monoclinic Ba4AsSe2Cl (P2/m, no. 10) by HSE06 -> lowest optical phonon at the zone centre (negative if imaginary) 51.82 cm⁻¹